{"formula": "YVO4 (yttrium orthovanadate)", "sg": "I41/amd", "xc": "r2SCAN", "Y 4d PDOS per atom integrated over occupied states": 1.1, "centroid of the occupied Y 4d PDOS (E_VBM = 0) [eV]": -2.56, "V 3d PDOS per atom integrated over occupied states": 2.9, "centroid of the occupied V 3d PDOS (E_VBM = 0) [eV]": -3.02, "O 2p PDOS per atom integrated over occupied states": 4.8, "centroid of the occupied O 2p PDOS (E_VBM = 0) [eV]": -1.94}
{"formula": "La2CdPtO6", "sg": "R-3", "case": "[1-100] axis strained uniaxially by -2.4%", "xc": "evGW@r2SCAN", "computed bandgap [eV]": 4.05}
{"formula": "FeTaTe2", "sg": "Cm", "xc": "HSE06", "computed bandgap [eV]": 0.09}
{"formula": "TiNbNi2Zn2", "sg": "P-3m1", "case": "[1-100] axis strained uniaxially by -1%", "xc": "PBEsol", "atomic volume [A^3/atom]": 13.1}
{"formula": "MoAs2 (molybdenum diarsenide)", "sg": "Cmc21", "case": "at p = 12 GPa", "xc": "rMS-RPBEl", "density of states within about 0.2 eV of the Fermi energy [states/eV per atom]": 0.158}
{"formula": "SbTeI (antimony telluroiodide)", "sg": "C2/m", "case": "electrons", "xc": "r2SCAN + spin-orbit coupling", "remark": "The undoped crystal's own electrons and holes change the coefficient by 10 μV/K or more up to 10¹⁸ per cm³ at 900 K, and the second set's often at heavier doping and lower temperature too. Those values hang on the gap, and on giving electrons and holes the same relaxation time. r2SCAN usually makes a gap too narrow. HSE06 gives these bands a gap of 1.04 eV", "900 K Seebeck coefficient when doped to 1e+18 carriers per cubic centimeter [μV/K]": -419, "900 K Seebeck coefficient when doped to 1e+19 carriers per cubic centimeter [μV/K]": -360, "900 K Seebeck coefficient when doped to 1e+20 carriers per cubic centimeter [μV/K]": -182, "900 K Seebeck coefficient when doped to 1e+21 carriers per cubic centimeter [μV/K]": -65}
{"formula": "P63/mmc Zr2N2S(0001) on F-43m InSb(110), fit 2", "xc": "r2SCAN+rVV10 with HSE06 band edges", "hole barrier from the film into the substrate [eV]": -1.16, "electron barrier from the substrate into the film [eV]": 0.187}
{"formula": "NiPdAu2Bi6", "sg": "P21/c", "xc": "r2SCAN+rVV10", "average volume of nickel atoms by Bader partitioning [Å3]": 14.9, "average volume of palladium atoms by Bader partitioning [Å3]": 19.8, "average volume of gold atoms by Bader partitioning [Å3]": 24.0, "average volume of bismuth atoms by Bader partitioning [Å3]": 27.2}
{"formula": "CaTaSbO6", "sg": "P-31c", "case": "T/K = 600", "xc": "r2SCAN", "median mean free path (MFP) of heat-conducting phonons [nm]": 15, "median group velocity of heat-carrying phonons [km s⁻¹]": 2.9, "median lifetime of heat-carrying phonons [ps]": 5.4}
{"formula": "RbVCl2F", "sg": "P4/mmm", "xc": "HSE06", "computed smallest direct gap [eV]": 3.84}
{"formula": "C10H6B2N4F4", "sg": "C2/m", "xc": "r2SCAN+rVV10", "average partial charge on boron by Bader partitioning [e]": 2.44, "average partial charge on nitrogen by Bader partitioning [e]": -1.05, "average partial charge on fluorine by Bader partitioning [e]": -0.86}
{"formula": "K2NiO3", "sg": "Cmcm", "xc": "r2SCAN+U", "modulus of elasticity in shear [GPa]": 17, "Young modulus [GPa]": 46}
{"formula": "Cu3In2Ga3P2S6", "sg": "I-42m", "xc": "r2SCAN+rVV10", "formation energy per atom [eV atom⁻¹]": -0.60}
{"formula": "Sc3Se2S2", "sg": "C2/m", "xc": "r2SCAN", "rms vibrational amplitude of Sc in the a direction at 298 K [Å]": 0.087, "root-mean-square displacement of scandium atoms along b at 298 K [Å]": 0.085, "r.m.s. amplitude of thermal vibration of Sc along the c-axis at T = 298 K [Å]": 0.085, "rms vibrational amplitude of Se in the a direction at 298 K [Å]": 0.084, "root-mean-square displacement of selenium atoms along b at 298 K [Å]": 0.089, "r.m.s. amplitude of thermal vibration of Se along the c-axis at T = 298 K [Å]": 0.078}
{"formula": "AgInTe2 (silver indium telluride)", "sg": "I-42d", "case": "-0.8% biaxial strain parallel to (100)", "xc": "PBEsol", "remark": "doubtful: the gap is so narrow that the bands may be crossed or inverted", "computed minimum vertical band gap [eV]": 0.078, "expt.": "unstrained AgInTe2 (I-42d): smallest direct gap 1.12 eV (300 K, absorption)"}
{"formula": "delta-Pd2Al3", "sg": "P-3m1", "xc": "LDA", "frequency of the lowest Γ-point optical mode (negative values denote imaginary frequencies) [1/cm]": 150.2}
{"formula": "Ti2ReB2", "sg": "P4/mbm", "xc": "r2SCAN + spin-orbit coupling", "remark": "The undoped crystal's own electrons and holes change the coefficient by 10 μV/K or more up to 10²¹ per cm³ at 300 K, up to 10²¹ at 600 K and up to 10²¹ at 900 K, and the second set's often at heavier doping and lower temperature too. Those values hang on the overlap, and on giving electrons and holes the same relaxation time. r2SCAN can close a real gap. HSE06 gives these bands no gap", "undoped a-axis Seebeck coefficient at 300 K [μV/K]": 6, "undoped a-axis Seebeck coefficient at 600 K [μV/K]": 11, "undoped a-axis Seebeck coefficient at 900 K [μV/K]": 16, "undoped thermopower at 300 K with ∇T along c [μV/K]": 0, "undoped thermopower at 600 K with ∇T along c [μV/K]": 2, "undoped thermopower at 900 K with ∇T along c [μV/K]": 7}
{"formula": "Co5Ni3", "sg": "Cmmm", "case": "[100] axis strained uniaxially by +2.25%", "xc": "PBEsol", "total magnetic moment per atom [μB per atom]": 1.26}
{"formula": "NbWO5", "sg": "Pnma", "xc": "r2SCAN+U", "formation energy per atom [eV atom⁻¹]": -2.54}
{"formula": "P impurity on a mixed (Ge,Si) site at the interface between C49-TiSi2(010) and Si0.5Ge0.5(001)", "case": "impurity sheet density 1.62×10¹⁴ cm⁻²", "xc": "HSE06", "remark": "an idealized interface; the same calculation in r2SCAN failed its lab check", "dopant energy on the Ge sublattice deep inside Si0.5Ge0.5, relative to the primary interface site [eV]": 1.81, "relative energy ΔE at the substitutional Si site in the third atomic layer of Si0.5Ge0.5 (main interface site taken as zero) [eV]": 1.20, "E(X_Si, first atomic layer of C49-TiSi2) − E(X, main interface site) [eV]": 0.00, "energy difference between X_Si in bulk C49-TiSi2 and the impurity at the main interface site (bulk minus interface) [eV]": 1.08}
{"formula": "Sc2Au4Al3", "sg": "Cmce", "xc": "r2SCAN", "interband imaginary permittivity ε″ at 0.5 eV": 96, "interband imaginary permittivity ε″ at 0.75 eV": 75, "interband imaginary permittivity ε″ at 1 eV": 53, "interband imaginary permittivity ε″ at 1.25 eV": 33, "interband imaginary permittivity ε″ at 1.5 eV": 21, "interband imaginary permittivity ε″ at 2 eV": 14}
{"formula": "YInTeS", "sg": "R3m", "xc": "r2SCAN+rVV10", "V_zz at the Y nucleus [×10²¹ V/m²]": 3.61, "EFG asymmetry (Y)": 0.00, "V_zz at the In nucleus [×10²¹ V/m²]": -4.21, "EFG asymmetry (In)": 0.00, "absolute value of eQV_zz/h at the indium nucleus [MHz]": 78.6, "highest zero-field quadrupole resonance frequency of the In nuclei [MHz]": 13.1}
{"formula": "epsilon-ditungsten carbide", "xc": "r2SCAN", "plasma frequency [eV]": 5.1, "root mean square electron velocity on the Fermi surface [×10⁶ m/s]": 0.48, "ω_log [meV]": 16, "α²F(ω)/ω-weighted RMS phonon energy [meV]": 30, "electron-phonon coupling constant λ times mean square phonon energy [meV²]": 1000, "median phonon energy weighted by α²F(ω)/ω [meV]": 14}
{"formula": "BiSbAs2", "sg": "R3m", "case": "[1-100] axis strained uniaxially by -0.5%", "xc": "r2SCAN+D3(BJ)", "unit-cell edge length a [Å]": 4.001, "lattice parameter c [Å]": 24.14, "density ρ [g/cm³]": 7.128, "nearest-neighbor distance averaged over all atoms [Å]": 2.738, "shortest As–neighbor distance in the first coordination shell [Å]": 2.707, "maximum first-shell As–neighbour separation r_max [Å]": 2.772}
{"formula": "Ag2MnAsSe4", "sg": "I-4", "xc": "r2SCAN+rVV10", "spontaneous magnetization [T]": 0.23, "DOS spin polarization at E_F [%]": 21}
{"formula": "BaGa2HfCl8", "sg": "P2/m", "xc": "r2SCAN+rVV10 shifted to the HSE06 gap", "refractive index at 589 nm in a direction 26° from the a axis": 1.90, "index of refraction for b-polarized light (589 nm)": 2.01, "principal refractive index at 589 nm (axis inclined 46° to c)": 2.08}
{"formula": "Ca2LaBiO6", "sg": "P21/c", "xc": "r2SCAN + spin-orbit coupling", "r²SCAN bandgap including SOC [eV]": 2.57}
{"formula": "LaYb2N3", "sg": "R-3m", "xc": "r2SCAN", "formation energy per atom [eV atom⁻¹]": -1.51}
{"formula": "marcasite-type RuTe2", "sg": "Pnnm", "case": "N on Te's site, in the growth that favours it most", "xc": "r2SCAN with HSE06 band edges", "remark": "further charges may be stable", "defect formation energy with E_F halfway between the VBM and CBM [eV]": 4.68}
{"formula": "Mn3Fe4Co8Ni", "sg": "Pm-3m", "xc": "r2SCAN", "formation energy per atom [eV atom⁻¹]": -0.17}
{"formula": "HfCuGe", "sg": "I4/mmm", "case": "point defect V(Hf)⁰, Hf-rich", "xc": "r2SCAN", "ΔE_f [eV]": 3.68}
{"formula": "PbCdSn2Te4", "sg": "Imma", "xc": "PBEsol", "unit-cell edge length a [Å]": 8.813, "unit cell dimension b [Å]": 8.883, "lattice parameter c [Å]": 12.52, "density ρ [g/cm³]": 7.231, "nearest-neighbor distance averaged over all atoms [Å]": 3.102, "average distance between Te and its 6 nearest neighbours [Å]": 3.130}